With rVV10, we obtain for C20H10N4O2 (space group P-1) (under 4 GPa pressure) a directionally averaged hole effective mass (harmonic mean) of 2.296 m_0.
Calculations on Dy2W3O12 (dysprosium tungstate) (space group C2/c) (temperature: 300 K) with r²SCAN yield a 50% thermal conductivity accumulation frequency at 100 nm grain size of 50 cm-1 and a 90% thermal conductivity accumulation frequency at 100 nm grain size of 294 cm-1.
With r²SCAN, we obtain for the U-Rh-Sn compound URhSn (space group P-62m) a DOS at the Fermi level (SOC included) of 0.96 per eV per atom.
With r²SCAN, we obtain for the Zr-Co-Ir compound Zr6Co2Ir (space group Immm) a DOS at the Fermi level (SOC included) of 0.87 per eV per atom and an E_coh (SOC) of 5.81 eV/atom.
With GGA-PBEsol, we obtain for niobium tungsten boride (Nb2WB6) (space group R-3m) a N(E) within ~0.2 eV of EF of 0.408 states/eV per atom, a shear modulus (VRH average) of 192.7 GPa, a modulus of elasticity (Hill average) of 479.8 GPa, a C11 of 611.9 GPa, a C12 of 141.8 GPa and a C13 of 226.4 GPa.
Calculations on Ag2HgSiTe2Se2 (space group C2) with r2SCAN+rVV10 yield a B0 of 35 GPa.
With LDA, we obtain for vanadium lead oxide (VPbO2) (space group R-3m) (tetrahedral magnetic structure) (remark: doubtful) an energy relative to the ferromagnetically initialized solution of 62.61 meV per V atom.
Calculations on silver zinc aluminum sulfide (AgZn2AlS4) (space group I-42m) with r²SCAN yield a density ρ of 4.01 g cm⁻³, an E_compound − E_competing phases of 13 meV/atom and a cohesive energy (E_coh) of 3.59 eV/atom.
Calculations on Ca-site Li (Li_Ca) in calcium aluminum tin oxide (Ca2Al2Sn2O9) (space group Pbcn) with HSE (remark: further charges may be stable) yield an E(0/−) - E_VBM of 1.08 eV and an E_CBM - E(0/−) of 3.75 eV.
With RPA@r2SCAN, we obtain for barium strontium silver arsenide (BaSrAgAs) (space group F-43m) an enthalpy of formation of -0.81 eV/atom.
Calculations on a-Se0.78Sb0.22 with r2SCAN+rVV10 (remark: a learned potential made the glass) yield a density ρ of 4.804 g cm⁻³ and a formation energy of -0.0469 eV/atom.
With TM, we obtain for Al2BAs3 (space group Imm2) (+1% biaxial strain in the (100) plane) an average volume per atom of 19.6 A^3/atom.
With GGA-PBEsol, we obtain for sodium yttrium bismuth telluride (Na2YBiTe4) (space group P2/m) an average volume per atom of 31.4 A^3/atom.
Calculations on TaMn2Fe2Cd (space group C2) with PBEsol+DMFT yield a maximum dynamically screened moment of a d shell in the paramagnetic state of 1.192 μB, an instantaneous d-shell moment (maximum over sites) of 2.306 μB and a m*/m_band of 2.296.
With r²SCAN, we obtain for platinum gold sulfide (Pt2AuS4) (space group P2/m) (temperature: 300 K) a median mean free path of heat-carrying phonons of 8.9 nm, a median group speed of heat-conducting phonon modes of 1.4 km/s and a median lifetime of heat-carrying phonons of 6.7 ps.
Calculations on the Ti-Pt-In compound Ti2Pt9In (space group P4/mmm) with PBEsol+DMFT yield a maximum dynamically screened moment of a d shell in the paramagnetic state of 0.000 μB and an instantaneous d-shell moment (maximum over sites) of 1.548 μB.
Calculations on C10H6Br2CuI4N2 (space group P-1) with HSE06+D3(BJ) yield a calculated Eg of 2.50 eV.
With r2SCAN+rVV10, we obtain for the (311) surface of Hf3V3N (space group Fd-3m) a γ_surf of 2.68 J m⁻².
Calculations on the Al–Al complex (Al_Zn–Al_Zn) in sphalerite zinc telluride with r²SCAN yield a metastable E(2+/+) - E_VBM of 1.82 eV and a metastable E(+/0) - E_VBM of 1.06 eV.
With r²SCAN, we obtain for Ag3GeO4 (space group P-43n) an unscreened free-electron (Drude) plasma energy of 0.95 eV, a lowest-energy plasmon of 1.01 eV, an extent of the optically clear region above the plasmon energy of 0.41 eV, a solar absorptance of an opaque sample of 79 %, a luminous transmittance T_lum for a 10 nm thin film of 80 % and a mean interband ε″ (800–2500 nm) of 2.6.
With r²SCAN, we obtain for Ba2Cd2P2O (space group I4/mmm) (using the Ba2Sr2P2O cell parameters) (remark: without LO-TO splitting) a highest-frequency Γ mode without LO–TO splitting of 332 cm-1.
Calculations on rubidium sodium vanadium fluoride (Rb2NaVF6) (space group R-3m) with r2SCAN+U yield a band-gap shift per unit pressure of -11.6 meV/GPa, a calculated dE_g/d ln V of 0.56 eV, a calculated rate of change of the minimum vertical gap with the natural logarithm of volume of 0.35 eV, a logarithmic derivative of the magnetic moment with respect to volume of 0.02 and a bulk modulus B of 47.9 GPa.
With AM05, we obtain for Nb-site Mg (Mg_Nb) in cubic Laves phase NbCo2 (1 out of 8) a N(E) within ~0.4 eV of EF of 1.591 states/eV per atom, a DOS spin polarization near EF of -13.49 %, a total magnetization of the cell of 7.434 μB and a maximum site-projected spin moment of 0.536 μB.
With GGA-PBEsol, we obtain for manganese carbide (Mn8C) (space group Fm-3m) (remark: doubtful) a density ρ of 8.197 g cm⁻³, an average nearest-neighbor distance of 2.022 Å, a lattice parameter along the a axis of 7.152 Å and a C-site bond length averaged over the 6 nearest neighbours of 1.876 Å.
With a learned potential, on a structure that the potential relaxed and DFT didn't, we obtain for bismuth platinum oxide (Bi5Pt6O16) (space group P1) an equilibrium volume V0 from ML force field relaxation only (no DFT relaxation) of 13.04 A^3/atom, a MLIP formation energy (MLIP-relaxed structure, no DFT relaxation) of -0.786 eV/atom and a MLIP energy above competing phases (MLIP-relaxed structure, no DFT relaxation) of 95 meV/atom.
Calculations on BaLa2In2S7 (space group Pbam) with r²SCAN yield a static k value of 23.9.
With HSE, we obtain for a neutral Si monovacancy (V_Si) (10-fold site) in ZrTiGeSi3 (space group C222_1) (36 atoms/cell) a N(E) within ~0.4 eV of EF of 0.323 states/eV per atom.
With r2SCAN+rVV10, we obtain for K2CeBr2Cl4 (space group C2/m) a normalized first moment of the occupied Br 4p projected density of states about the VBM of -0.61 eV, an electron occupation of the 3p subshell per chlorine atom of 5.5 and a normalized first moment of the occupied Cl 3p projected density of states about the VBM of -1.27 eV.
With PET-MAD-S 1.6 (machine-learned potential), we obtain for the In-Y-Al compound InYAl (space group P-62m) an average volume per atom of 23.3 A^3/atom.
Calculations on mobile electrons in guanajuatite (bismuth selenide) with HSE06+SOC yield a maximum power factor divided by relaxation time at 300 K of 6.9 ×10¹⁰ W/(m K² s), a maximum power factor divided by relaxation time at 600 K of 13 ×10¹⁰ W/(m K² s) and a maximum power factor divided by relaxation time at 900 K of 19 ×10¹⁰ W/(m K² s).
With GGA-PBEsol, we obtain for SrZn4 (space group I4/mmm) a N(E) within ~0.2 eV of EF of 0.363 states/eV per atom, a free-carrier plasma energy averaged over all directions of 5.826 eV, an ab-plane unscreened plasma frequency of 5.730 eV, a c-axis Drude plasma frequency of 6.013 eV, a (ρλ)_avg over directions of 13.19 10⁻¹⁶ Ω m² and a ρλ perpendicular to the c-axis of 13.61 10⁻¹⁶ Ω m².
Calculations on VSi2O6 (space group C2/c) with r2SCAN+U yield an average volume per atom of 11.4 A^3/atom.